1. Pd$_{8}$CuGe$_{2}$ [Immm]: DFT (r2SCAN) first-neighbor distance r(Pd–Ge) 2.58 Å, first-neighbor distance r(Pd–Cu) 2.61 Å
2. TaCo$_{3}$ (100) [I4/mmm], 7.2-Å-thick slab: DFT (r2SCAN) γ$_{surf}$ 2.75 J/m2
3. AgAu$_{8}$Ga$_{6}$ [R-3]: DFT (r2SCAN) Ga 4p PDOS per atom integrated over occupied states 2.2, centroid of the occupied Ga 4p PDOS (E$_{F}$ = 0) -3.90 eV
4. La$_{2}$Pd$_{4}$AuZn$_{3}$ [P-4m2]: DFT (r2SCAN) interband part of Im ε(ω) at a photon energy of 3 eV 11, interband part of Im ε(ω) at a photon energy of 5 eV 4.6
5. WSb$_{2}$O$_{6}$ (100) [P-1], top layer O, then Sb, from the bulk band edges: DFT (r2SCAN) E$_{vac}$ − E$_{CBM}$ 4.83 eV
6. BeCu$_{2}$SnTe$_{4}$ [I-4]: r2SCAN+SOC (remark: doubtful: it includes the strain energy of another functional's geometry) formation energy -0.24 eV atom⁻¹
7. YSeS [P2$_{1}$/c]: DFT (r2SCAN) C11 171 GPa, C12 52.6 GPa, C13 47.6 GPa, C22 121 GPa, C23 49.2 GPa, C33 118 GPa
8. CaPt$_{2}$GaAl [I-4m2]: DFT (r2SCAN) main component V$_{zz}$ of the EFG tensor at Ca 2.96 ×10²¹ V/m², (V$_{xx}$ − V$_{yy}$)/V$_{zz}$ at the Ca site 0.00, magnitude of the Ca quadrupole coupling constant 2.92 MHz, highest nuclear quadrupole resonance frequency of calcium 0.625 MHz, main component V$_{zz}$ of the EFG tensor at Al -0.51 ×10²¹ V/m², (V$_{xx}$ − V$_{yy}$)/V$_{zz}$ at the Al site 0.00
9. plutonium(IV) selenite [P2$_{1}$/c]: DFT (r2SCAN) rms displacement of Pu along the a axis at 298 K 0.073 Å, b-axis RMS displacement of Pu at 298 K 0.075 Å, r.m.s. amplitude of thermal vibration of Pu along the c-axis at T = 298 K 0.094 Å, rms displacement of Se along the a axis at 298 K 0.092 Å, b-axis RMS displacement of Se at 298 K 0.081 Å, r.m.s. amplitude of thermal vibration of Se along the c-axis at T = 298 K 0.101 Å
10. MgTiCu2 [Fm-3m]: DFT (r2SCAN) density of states at the Fermi level 0.50 per eV per atom
11. CuFeCrTe4 [P4122]: DFT (r2SCAN) site-resolved magnetic moment (Cu) -0.06 Bohr magnetons
12. Ba$_{5}$SrPd [Immm]: DFT (r2SCAN) net magnetization 0.00 Bohr magnetons per atom